Simulation summary

| Compound | Symmetry | System | Functional | Remark | Result |
|---|---|---|---|---|---|
| ZrCoPdAl | F-43m, cubic | - | r2SCAN | - | electrons per atom (filled shells, Al 3p) 2.5; band centre from the Fermi level (filled shells, Al 3p) -3.17 eV |
| InGaPSb | I2_12_12_1, orthorhombic | point defect S_P, 1 out of 8 | r2SCAN+D3(BJ) | doubtful | substitution energy 0.1 eV |